Computed values

MgRu2Te5 (I4/mcm) by r2SCAN+rVV10 => conventional cell volume (Z = 4) 784.0 Å³
Sr3V2O8 (R-3m) by r2SCAN => conventional cell volume (hexagonal axes, Z = 3) 548.3 Å³
MgCO3 (Pnma) by r2SCAN => unit cell volume (Z = 4) 191.8 Å³
Cu2Au4AlSn (R-3m) by r2SCAN => unit cell volume (hexagonal axes, 24 atoms) 394.6 Å³, volume per atom 16.44 Å³
AuAg (R-3m) by LAK => unit-cell volume (hexagonal axes) 115.4 Å³, number of atoms in the cell 6, volume per atom 19.23 Å³
WVS4 (Pmma) by rev-vdW-DF2 => unit cell volume 210.0 Å³, number of formula units Z 2
Ca3CdPb2 (P-3m1) by PBE => unit-cell volume 177.9 Å³, number of atoms in the cell 6
Th3NiSi2 (Pnma) by r2SCAN => conventional cell volume 562.3 Å³, number of atoms in the cell 24
Ti2ZnPb (Cmmm) by r2SCAN => volume of the conventional unit cell 333.0 Å³, number of formula units Z 4
Sn2GeSi (P3m1) by PBE => conventional cell volume 115.5 Å³, number of formula units Z 1
CoNiAs2 (P-3m1) by r2SCAN => unit-cell volume (Z = 1) 55.16 Å³, volume per atom 13.79 Å³
SeS2 (P-3m1) by rev-vdW-DF2 => cell volume 63.09 Å³, number of formula units Z 1